r²SCAN + SOC gives p-type carriers in topaz-type Al2GeO4F2 a S (900 K, doping 1e+18 cm⁻³) of 768 μV/K, a S (900 K, doping 1e+19 cm⁻³) of 569 μV/K, a S (900 K, doping 1e+20 cm⁻³) of 372 μV/K and a S (900 K, doping 1e+21 cm⁻³) of 182 μV/K.
HSE06 + SOC predicts that CB electrons in CaZrN2 (space group R-3m) has a S (900 K, doping 1e+18 cm⁻³) of -617 μV/K, a S (900 K, doping 1e+19 cm⁻³) of -419 μV/K, a S (900 K, doping 1e+20 cm⁻³) of -228 μV/K and a S (900 K, doping 1e+21 cm⁻³) of -79 μV/K.
r²SCAN + SOC predicts that CB electrons in ordered BeGe0.5Si0.5As2 (space group I-4) (remark: The undoped crystal's own electrons and holes change the coefficient by 10 μV/K or more up to 10¹⁸ per cm³ at 900 K, and the second set's often at heavier doping and lower temperature too. Those values hang on the gap, and on giving electrons and holes the same relaxation time. r2SCAN usually makes a gap too narrow. HSE06 gives these bands a gap of 1.15 eV) has a S (900 K, doping 1e+18 cm⁻³) of -393 μV/K, a S (900 K, doping 1e+19 cm⁻³) of -320 μV/K and a S (900 K, doping 1e+20 cm⁻³) of -160 μV/K.
HSE06 + SOC predicts that electrons in Y2Ge2O7 (space group P43212) has a S (900 K, doping 1e+18 cm⁻³) of -540 μV/K, a S (900 K, doping 1e+19 cm⁻³) of -343 μV/K and a S (900 K, doping 1e+20 cm⁻³) of -162 μV/K.
HSE06 + SOC predicts that CB electrons in ordered Hf0.25Ti0.75O2 (space group P-1) (remark: The electrons are so heavy that they may hop rather than move in bands, which the calculation assumes) has a S (900 K, doping 1e+18 cm⁻³) of -851 μV/K, a S (900 K, doping 1e+19 cm⁻³) of -652 μV/K, a S (900 K, doping 1e+20 cm⁻³) of -454 μV/K and a S (900 K, doping 1e+21 cm⁻³) of -255 μV/K.
HSE06 + SOC predicts that CB electrons in ordered In0.5Al0.5N (space group Pna21) has a S (900 K, doping 1e+18 cm⁻³) of -453 μV/K, a S (900 K, doping 1e+19 cm⁻³) of -260 μV/K and a S (900 K, doping 1e+20 cm⁻³) of -100 μV/K.
r²SCAN + SOC gives CB electrons in CaBi2PdO6 (space group R3) (remark: The undoped crystal's own electrons and holes change the coefficient by 10 μV/K or more up to 10¹⁸ per cm³ at 900 K, and the second set's often at heavier doping and lower temperature too. Those values hang on the gap, and on giving electrons and holes the same relaxation time. r2SCAN usually makes a gap too narrow. HSE06 gives these bands a gap of 2.23 eV) a S (900 K, doping 1e+18 cm⁻³) of -720 μV/K, a S (900 K, doping 1e+19 cm⁻³) of -541 μV/K, a S (900 K, doping 1e+20 cm⁻³) of -344 μV/K and a S (900 K, doping 1e+21 cm⁻³) of -153 μV/K.
HSE06 + SOC gives holes in brannerite-type ZnV2O6 (space group C2/m) a S (900 K, doping 1e+18 cm⁻³) of 763 μV/K, a S (900 K, doping 1e+19 cm⁻³) of 565 μV/K, a S (900 K, doping 1e+20 cm⁻³) of 367 μV/K and a S (900 K, doping 1e+21 cm⁻³) of 178 μV/K.
r²SCAN + SOC gives electrons in HgCd3S4 (space group P-43m) a S (900 K, doping 1e+18 cm⁻³) of -381 μV/K, a S (900 K, doping 1e+19 cm⁻³) of -197 μV/K and a S (900 K, doping 1e+20 cm⁻³) of -72 μV/K.
r²SCAN + SOC predicts that holes in Zn2TeSe (space group I-42d) has a S (900 K, doping 1e+18 cm⁻³) of 644 μV/K, a S (900 K, doping 1e+19 cm⁻³) of 447 μV/K, a S (900 K, doping 1e+20 cm⁻³) of 257 μV/K and a S (900 K, doping 1e+21 cm⁻³) of 106 μV/K.
r²SCAN + SOC gives electrons in CdO (space group P63mc) (remark: The undoped crystal's own electrons and holes change the coefficient by 10 μV/K or more up to 10¹⁸ per cm³ at 300 K, up to 10¹⁹ at 600 K and up to 10¹⁹ at 900 K, and the second set's often at heavier doping and lower temperature too. Those values hang on the gap, and on giving electrons and holes the same relaxation time. r2SCAN usually makes a gap too narrow) a S (900 K, doping 1e+18 cm⁻³) of -95 μV/K and a S (900 K, doping 1e+19 cm⁻³) of -101 μV/K.
r²SCAN + SOC gives p-type carriers in PrBi2O4I (space group P4/mmm) a S (900 K, doping 1e+18 cm⁻³) of 727 μV/K, a S (900 K, doping 1e+19 cm⁻³) of 538 μV/K, a S (900 K, doping 1e+20 cm⁻³) of 341 μV/K and a S (900 K, doping 1e+21 cm⁻³) of 154 μV/K.
HSE06 + SOC gives p-type carriers in Ag2ZnSnTeS3 (space group Cm) a S (900 K, doping 1e+18 cm⁻³) of 465 μV/K, a S (900 K, doping 1e+19 cm⁻³) of 529 μV/K, a S (900 K, doping 1e+20 cm⁻³) of 335 μV/K and a S (900 K, doping 1e+21 cm⁻³) of 140 μV/K.
HSE06 + SOC predicts that electrons in CoO2H (space group R-3m) has a S (900 K, doping 1e+18 cm⁻³) of -824 μV/K, a S (900 K, doping 1e+19 cm⁻³) of -626 μV/K, a S (900 K, doping 1e+20 cm⁻³) of -428 μV/K and a S (900 K, doping 1e+21 cm⁻³) of -237 μV/K.
r²SCAN + SOC predicts that CB electrons in beta-silicon nitride has a S (900 K, doping 1e+18 cm⁻³) of -683 μV/K, a S (900 K, doping 1e+19 cm⁻³) of -486 μV/K, a S (900 K, doping 1e+20 cm⁻³) of -302 μV/K and a S (900 K, doping 1e+21 cm⁻³) of -176 μV/K.
HSE06 + SOC gives CB electrons in HfGeSe (space group P4/nmm) a S (900 K, doping 1e+18 cm⁻³) of 23 μV/K and a S (900 K, doping 1e+19 cm⁻³) of 21 μV/K.
HSE06 + SOC gives electrons in AgAuTe (space group C2/m) a S (900 K, doping 1e+18 cm⁻³) of 16 μV/K, a S (900 K, doping 1e+19 cm⁻³) of 15 μV/K, a S (900 K, doping 1e+20 cm⁻³) of 12 μV/K and a S (900 K, doping 1e+21 cm⁻³) of -23 μV/K.
r²SCAN + SOC gives electrons in SbTeI (space group C2/m) (remark: The undoped crystal's own electrons and holes change the coefficient by 10 μV/K or more up to 10¹⁸ per cm³ at 900 K, and the second set's often at heavier doping and lower temperature too. Those values hang on the gap, and on giving electrons and holes the same relaxation time. r2SCAN usually makes a gap too narrow. HSE06 gives these bands a gap of 1.04 eV) a S (900 K, doping 1e+18 cm⁻³) of -419 μV/K, a S (900 K, doping 1e+19 cm⁻³) of -360 μV/K, a S (900 K, doping 1e+20 cm⁻³) of -182 μV/K and a S (900 K, doping 1e+21 cm⁻³) of -65 μV/K.
r²SCAN + SOC gives p-type carriers in K2SrBe2F8 (space group R-3m) (remark: The holes are so heavy that they may hop rather than move in bands, which the calculation assumes) a S (900 K, doping 1e+18 cm⁻³) of 936 μV/K, a S (900 K, doping 1e+19 cm⁻³) of 738 μV/K, a S (900 K, doping 1e+20 cm⁻³) of 539 μV/K and a S (900 K, doping 1e+21 cm⁻³) of 342 μV/K.
r²SCAN + SOC gives CB electrons in ordered W0.5Mo0.5Se2 (space group P-6m2) (remark: The undoped crystal's own electrons and holes change the coefficient by 10 μV/K or more up to 10¹⁸ per cm³ at 900 K, and the second set's often at heavier doping and lower temperature too. Those values hang on the gap, and on giving electrons and holes the same relaxation time. r2SCAN usually makes a gap too narrow. HSE06 gives these bands a gap of 1.30 eV) a S (900 K, doping 1e+18 cm⁻³) of -537 μV/K, a S (900 K, doping 1e+19 cm⁻³) of -538 μV/K, a S (900 K, doping 1e+20 cm⁻³) of -344 μV/K and a S (900 K, doping 1e+21 cm⁻³) of -158 μV/K.
r²SCAN + SOC gives p-type carriers in Sr2SnS3 (space group Immm) a S (900 K, doping 1e+18 cm⁻³) of 711 μV/K, a S (900 K, doping 1e+19 cm⁻³) of 513 μV/K, a S (900 K, doping 1e+20 cm⁻³) of 314 μV/K and a S (900 K, doping 1e+21 cm⁻³) of 108 μV/K.
HSE06 + SOC gives CB electrons in AgPtF5 (space group C2/c) a S (900 K, doping 1e+18 cm⁻³) of -791 μV/K, a S (900 K, doping 1e+19 cm⁻³) of -593 μV/K, a S (900 K, doping 1e+20 cm⁻³) of -394 μV/K and a S (900 K, doping 1e+21 cm⁻³) of -191 μV/K.
HSE06 + SOC gives p-type carriers in Ba5Cd2Sb4O2 (space group C2/m) a S (900 K, doping 1e+18 cm⁻³) of -106 μV/K, a S (900 K, doping 1e+19 cm⁻³) of 59 μV/K, a S (900 K, doping 1e+20 cm⁻³) of 205 μV/K and a S (900 K, doping 1e+21 cm⁻³) of 78 μV/K.
r²SCAN + SOC predicts that p-type carriers in CsMgH3 (space group R-3m) has a S (900 K, doping 1e+18 cm⁻³) of 768 μV/K, a S (900 K, doping 1e+19 cm⁻³) of 570 μV/K, a S (900 K, doping 1e+20 cm⁻³) of 371 μV/K and a S (900 K, doping 1e+21 cm⁻³) of 176 μV/K.